First-principles data

Calculations on a two-dimensional crystal of rhombohedral InGaSSe2 [#160] (thickness 1 layer) with PET-OMat-S+D3(BJ) (machine-learned potential) yield a cleavage energy E_cl of 0.4 J/m2.